Calculations on Fe–B–P metallic glass (78 at.% Fe, 10 at.% B and 12 at.% P) with r²SCAN (remark: a learned potential made the glass; this method failed its lab check) yield a vibrational thermal conductivity at 300 K of 0.88 W/m·K.
With r2SCAN+U+rVV10, we obtain for RbCdNiCl6 (C2) a mean atomic volume of 28 Å3/atom.
Calculations on Ba3B6O11F2 (P21) with r²SCAN yield a m*_DOS (electrons) of 0.69 m_0, a conduction band effective density of states N_c at 300 K of 1.4e+19 per cm³, a gap to the next-higher conduction band of 0.33 eV, a hole eff. mass of 21 m_0, a m*_DOS,h of 12 m_0 and an effective valence band density of states (300 K) of 1.1e+21 per cm³.
Calculations on MoZn3 (Cmmm) with r²SCAN yield a zz component of the Mo electric-field-gradient tensor in its principal axis system of -3.18 ×10²¹ V/m², a η of the EFG at Mo of 0.25, an absolute value of eQV_zz/h at the molybdenum nucleus of 1.69 MHz and a highest NQR transition frequency for Mo of 0.501 MHz.
With HSE06, we obtain for TaSc2Ba3O9 (P-3m1) a size of the largest magnetic moment inside any oxygen atomic sphere of 0.29 Bohr magnetons.
Calculations on a-SiGeCaOx (Si:Ge:Ca = 57:29:14) with r2SCAN+rVV10 (remark: a learned potential made the glass) yield an electronic dielectric constant of 2.47 and an ε_s of 6.24.
With r²SCAN, we obtain for the (310) surface of TaV5C3 (C2/m) a surface energy γ of 2.8 J/m2.
With r²SCAN, we obtain for FeTh2B10 (Pbam) an average QTAIM atomic volume of Th of 19.2 Å³, an average QTAIM atomic volume of Fe of 10.5 Å³ and an average QTAIM atomic volume of B of 8.3 Å³.
With r2SCAN and PBEsol+U, we obtain for V2ZrSe4 (Cm) a C44 of 49.5 GPa, a C55 of 44.1 GPa, a C66 of 39.7 GPa, a C15 of -10.3 GPa, a C25 of 7.5 GPa and a C35 of 10.5 GPa.
With r²SCAN, we obtain for In8CuCa2 (P4/mmm) a CIELAB lightness of 91, an a* of 0.00, a yellowness (b*) of 1 and a metric chroma C*_ab of 1.
With r²SCAN, we obtain for Co5MoMg2B2 (P4/mbm) a Bader partial charge averaged over Mg sites of 1.62 e, a Bader partial charge averaged over Mo sites of 0.30 e, a Bader partial charge averaged over Co sites of -0.50 e and a Bader partial charge averaged over B sites of -0.52 e.
With r²SCAN, we obtain for W6V3Nb2 (C2/m) a B of 241 GPa.